{"formula": "trigonal FeIr2", "sg": "P-3m1", "xc": "PBEsol+DMFT", "largest paramagnetic-state d-shell local moment at long times [μ_B]": 1.791, "maximum equal-time d-shell moment [μ_B]": 2.405}
{"formula": "Ba2BiScS5", "sg": "Cmc21", "xc": "r2SCAN+rVV10 shifted to the HSE06 gap", "n (E ∥ a, λ = 589 nm)": 2.89, "refractive index at 589 nm for light polarized along b": 2.96, "nc(589 nm)": 3.00}
{"formula": "monoclinic Mn2S4Ti", "sg": "Cm", "case": "temperature: 300 K", "xc": "r2SCAN", "a-axis lattice thermal conductivity [W/m-K]": 1.4, "lattice thermal conductivity along the b axis [W/m-K]": 2.7, "κL,c [W/m-K]": 1.4}
{"formula": "triclinic C8H24Cu5N34", "sg": "P-1", "xc": "r2SCAN+rVV10", "modulus of rigidity [GPa]": 7.2, "Young modulus [GPa]": 18.9, "Poisson's ratio ν": 0.31, "theoretical density [g/cm³]": 2.14, "bulk modulus −V(∂P/∂V) [GPa]": 16.2, "universal anisotropic index": 1.8}
{"formula": "ZnTe", "sg": "F-43m", "xc": "r2SCAN+rVV10", "electron effective mass m* [m_e]": 0.12, "measured": "electron mass 0.12 m_e (average weighted mass)"}
{"formula": "ScI3", "sg": "R-3", "case": "interstitial Li", "xc": "r2SCAN+rVV10 with HSE06 band edges", "remark": "further charges may be stable", "(+/0) thermodynamic transition level above the valence band edge [eV]": 2.45, "(+/0) thermodynamic transition level below the conduction band edge [eV]": 0.59}
{"formula": "orthorhombic AgKNpS3", "sg": "Cmcm", "xc": "r2SCAN", "potassium 3p occupation number per atom": 6.0, "VBM-referenced center of mass of the occupied K 3p partial DOS [eV]": -13.55, "silver 4d occupation number per atom": 9.7, "VBM-referenced center of mass of the occupied Ag 4d partial DOS [eV]": -3.89, "neptunium 6d occupation number per atom": 2.3, "neptunium 5f occupation number per atom": 4.0}
{"formula": "monoclinic CrLi2O8V3", "sg": "C2/c", "xc": "r2SCAN+U", "chromium 3d occupation number per atom": 4.1, "VBM-referenced center of mass of the occupied Cr 3d partial DOS [eV]": -2.96, "vanadium 3d occupation number per atom": 3.0, "VBM-referenced center of mass of the occupied V 3d partial DOS [eV]": -3.56, "oxygen 2p occupation number per atom": 5.0, "VBM-referenced center of mass of the occupied O 2p partial DOS [eV]": -4.35}
{"formula": "trigonal AsO6SrV", "sg": "P-31c", "xc": "r2SCAN", "K/G": 2.37, "longitudinal speed of sound [km s⁻¹]": 6.37, "S-wave velocity VS [km s⁻¹]": 3.31, "average sound velocity [km s⁻¹]": 3.71, "Debye temperature θD [K]": 474, "lower limit of lattice thermal conductivity [W/m-K]": 1.3}
{"formula": "cubic La6Mg23P", "sg": "Fm-3m", "xc": "r2SCAN", "λ at the reflectance dip [nm]": 460, "minimum reflectance of the dip [%]": 56}
{"formula": "non-crystalline Se58.6As25.7Pb11.4Ge4.3", "xc": "r2SCAN+rVV10", "remark": "a learned potential made the glass", "harmonic specific heat at 100 K [kJ/(kg K)]": 0.199, "harmonic specific heat at 150 K [kJ/(kg K)]": 0.231, "harmonic specific heat at 200 K [kJ/(kg K)]": 0.246, "harmonic specific heat at 250 K [kJ/(kg K)]": 0.254, "harmonic specific heat at 300 K [kJ/(kg K)]": 0.259, "harmonic specific heat at 400 K [kJ/(kg K)]": 0.264}
{"formula": "tetragonal Ga3Mg2", "sg": "P4/mbm", "xc": "r2SCAN", "plasma frequency [eV]": 7.61, "square root of the mean-square Fermi velocity [×10⁵ m/s]": 11.2, "interconnect figure of merit ρλ [×10⁻¹⁶ Ω m²]": 9.95, "ħω_p,min [eV]": 7.38, "max. plasma freq. [eV]": 7.72, "product of bulk resistivity and mean free path (ρ0λ) along the optimal axis [×10⁻¹⁶ Ω m²]": 9.68}
{"formula": "monoclinic AsClFeO2", "sg": "P2_1/m", "xc": "r2SCAN+U", "effective hole mass 13° away from the [101] direction [m_e]": 1.3, "effective hole mass 3° away from the [10−1] direction [m_e]": 2.5, "hole effective mass along the b axis [m_e]": 6.7}
{"formula": "ZnV2O6 (201) grown on V2O5 (001)", "xc": "r2SCAN+rVV10", "separation work [J/m²]": 0.180, "minimum distance across the interface d_min [Å]": 2.56, "interface dipole [eV]": 0.0830}
{"formula": "triclinic Li2O6TiV2", "sg": "P-1", "xc": "r2SCAN+U", "calculated Eg [eV]": 1.28}
{"formula": "C15H10CsNO5", "sg": "P21", "xc": "r2SCAN+rVV10", "in-plane me* [m_e]": 3.9, "electron density-of-states effective mass [m_e]": 5.8, "300 K effective density of conduction-band states NC [cm⁻³]": 3.5e+20, "gap to the next-higher conduction band [eV]": 0.22, "hole mass [m_e]": 13, "in-plane mh* [m_e]": 11}